r2SCAN+U predicts that PuTlK2Cl6 (P2_1/c, monoclinic) has a magnetization of 0.18 T.
r²SCAN predicts that Co5Zr4Sc (P4/mmm, tetragonal) has a magnetization of 0.30 T and a Fermi-level spin polarization of 58 %.
r2SCAN+rVV10 predicts that ULa2Rb3Te6 (C2/m, monoclinic) has a magnetization of 0.073 T.
r²SCAN gives SnCr4Se8 (F-43m, cubic) a magnetization of 0.46 T.
r²SCAN gives Pt2MnHf6 (Amm2, orthorhombic) a magnetization of 0.004 T and a Fermi-level spin polarization of -7 %.
r²SCAN gives AmCu6O8Cl (Fm-3m, cubic) a magnetization of 0.35 T and a Fermi-level spin polarization of 91 %.
r²SCAN gives AlCoRh2 (Fm-3m, cubic) a magnetization of 0.67 T.
r²SCAN gives TiCrNa2Se4 (P2/m, monoclinic) a magnetization of 0.28 T and a Fermi-level spin polarization of 100 %.
r²SCAN predicts that FeIr3Al2 (P4/mmm) has a magnetization of 0.63 T and a Fermi-level spin polarization of -40 %.
r²SCAN gives NbNp3U2N6 (C2/m, monoclinic) a magnetization of 0.61 T and a Fermi-level spin polarization of 9 %.
r²SCAN gives Ce3LaB24 (P4/mmm, tetragonal) a magnetization of 0.14 T.
r²SCAN gives AuGdSi (P6_3/mmc, hexagonal) a magnetization of 1.33 T and a Fermi-level spin polarization of 47 %.
r²SCAN gives olivine-type EuNaGeO4 a magnetization of 0.70 T.
r2SCAN+rVV10 predicts that PuBi2Cs3S6 (C2/m, monoclinic) has a magnetization of 0.16 T.
r²SCAN predicts that PdNi3Cr (P-1, triclinic) has a magnetization of 0.32 T and a Fermi-level spin polarization of -40 %.
r²SCAN gives Pu3Mn2N6 (I4/mmm, tetragonal) a magnetization of 0.099 T and a Fermi-level spin polarization of -76 %.
r2SCAN+U gives Be2FeF6 (C2/c) a magnetization of 0.45 T.
r2SCAN+U predicts that CuRuO3 (Im-3) has a magnetization of 0.35 T and a Fermi-level spin polarization of -100 %.
r2SCAN+rVV10 predicts that YFeB (P4/nmm) has a magnetization of 0.40 T and a Fermi-level spin polarization of -33 %.
r2SCAN+U+rVV10 predicts that Mn2Tl3Br8 (C2/m, monoclinic) has a magnetization of 0.24 T and a Fermi-level spin polarization of 100 %.
r²SCAN predicts that GaMn5S8 (F-43m, cubic) has a magnetization of 0.53 T and a Fermi-level spin polarization of 99 %.
r2SCAN+rVV10 predicts that Pa3LiRb3S8 (R-3m, rhombohedral) has a magnetization of 0.080 T.
r2SCAN+rVV10 gives NpCs3O2Cl4 (C2/c, monoclinic) a magnetization of 0.074 T.
r2SCAN+rVV10 gives CuSb2Xe4F20 (I-4, tetragonal) a magnetization of 0.025 T.